DFT-HSE06 gives VW3(PO4)6 (space group P1) a theoretical band gap of 1.52 eV.